Calculated properties

CuAlSe2(110) [I-42d]/Si3Ge(112) [P-4m2] [diamond structure (110)] interface | HSE06 (remark: not checked against measurements) | valence offset (film less substrate) -0.92 eV | conduction offset (film less substrate) 0.54 eV